First-principles data

| Formula | Space group | Theory | Result |
|---|---|---|---|
| Bi<sub>2</sub>O<sub>2</sub>Se (bismuth oxyselenide) | No. 139 | PBE+D3(BJ) | unit-cell volume (10 atoms) 184.2 Å³ |
| K<sub>2</sub>ZnZrS<sub>4</sub> | No. 10 | vdW-DF3-opt1 | unit-cell volume 176.9 Å³; number of formula units Z 1 |
| Sr<sub>2</sub>ZrSnO<sub>6</sub> | No. 123 | PBEsol | unit-cell volume (10 atoms) 137.5 Å³ |
| Sc4Te7Se | Cm | BEEF-vdW | unit-cell volume (24 atoms) 650.6 Å³; volume per atom 27.11 Å³ |
| CdAl2I8 | C2/m | r2SCAN+rVV10 | unit-cell volume (Z = 2) 879.6 Å³ |
| PbSrSTe | No. 160 | MS1 | unit-cell volume (hexagonal axes, 12 atoms) 383.6 Å³ |
| TaSe<sub>2</sub>Br<sub>2</sub> | No. 12 | r2SCAN+rVV10 | unit-cell volume (20 atoms) 511.0 Å³; volume per atom 25.55 Å³ |
| Cd<sub>2</sub>ZnGa<sub>3</sub>As<sub>3</sub>S<sub>3</sub> | No. 25 | HSE06 | unit-cell volume 278.4 Å³; number of formula units Z 1; volume per atom 23.20 Å³ |
| InF<sub>3</sub> (indium(III) fluoride) | No. 167 | r2SCAN+rVV10 | unit-cell volume (hexagonal axes, 24 atoms) 335.3 Å³ |
| In<sub>2</sub>Ga<sub>2</sub>P<sub>3</sub>As | No. 160 | HISS | unit-cell volume (hexagonal axes) 556.0 Å³; number of formula units Z 3; volume per atom 23.17 Å³ |
| cubic PrRu4P12 | Im-3 | optB86b-vdW | unit-cell volume 528.7 Å³; number of formula units Z 2 |
| P<sub>2</sub>O<sub>2</sub>Te | No. 139 | HSE06 | unit-cell volume 137.8 Å³; number of formula units Z 2 |
| Ti<sub>3</sub>Ag | No. 44 | EAM (force field) | unit-cell volume (8 atoms) 143.2 Å³ |
| Mg3VBr8 | R-3m | r2SCAN+U+rVV10 | unit-cell volume (hexagonal axes) 949.3 Å³; number of atoms in the cell 36; volume per atom 26.37 Å³ |
| TaV5N3 | Cm | PBEsol | unit-cell volume (18 atoms) 192.4 Å³ |
| CsKWF6 | P4/nmm | WC | unit-cell volume (18 atoms) 338.9 Å³ |
| AgRhS<sub>2</sub> | No. 156 | HSE06 | unit-cell volume (Z = 1) 72.50 Å³ |
| Ba<sub>2</sub>InO<sub>3</sub>F | No. 129 | SevenNet-l3i5 (machine-learned potential) | unit-cell volume 253.1 Å³; number of atoms in the cell 14 |
| Ba<sub>2</sub>AgCuSb<sub>2</sub> | No. 187 | r2SCAN | unit-cell volume (Z = 1) 184.0 Å³ |
| Li2TeO4 | P4122 | r2SCAN | unit-cell volume 302.7 Å³; number of atoms in the cell 28; volume per atom 10.81 Å³ |
| In<sub>4</sub>SiO<sub>8</sub> | No. 12 | SG4 | unit-cell volume 335.8 Å³; number of atoms in the cell 26; volume per atom 12.91 Å³ |
| tetragonal Sr2CuTeO6 (strontium copper tellurate) | I4/m, tetragonal | HSE06 | unit-cell volume (Z = 2) 250.8 Å³ |
| Fe6Ga2C | P4/mmm | PET-OMat-S (machine-learned potential) | unit-cell volume 101.3 Å³; number of formula units Z 1 |
| CdZn3O4 | P-43m | PET-OMAD-S (machine-learned potential) | unit-cell volume 102.2 Å³; number of atoms in the cell 8 |
| TaNi | No. 123 | PET-OMat-S (machine-learned potential) | unit-cell volume (2 atoms) 28.53 Å³ |
| Co<sub>2</sub>Ta<sub>9</sub>S<sub>6</sub> | No. 189 | PBEsol | unit-cell volume (Z = 1) 295.8 Å³ |
| TaMo<sub>5</sub> | No. 123 | r2SCAN | unit-cell volume (Z = 1) 95.89 Å³ |
| CsDy<sub>2</sub>Cu<sub>3</sub>S<sub>5</sub> | No. 63 | r2SCAN | unit-cell volume 930.2 Å³; number of formula units Z 4 |
| AlPt<sub>2</sub> | No. 139 | MACE-MPA-0 (machine-learned potential) | unit-cell volume (6 atoms) 89.28 Å³; volume per atom 14.88 Å³ |
| NbAl | No. 123 | BLYP | unit-cell volume 34.88 Å³; number of atoms in the cell 2 |
| SrLaFe<sub>2</sub>O<sub>6</sub> | No. 225 | SevenNet-l3i5 (machine-learned potential) | unit-cell volume (Z = 4) 482.0 Å³; volume per atom 12.05 Å³ |
| MgScInZn | Pmmm | PET-OMat-S (machine-learned potential) | unit-cell volume (Z = 1) 81.80 Å³ |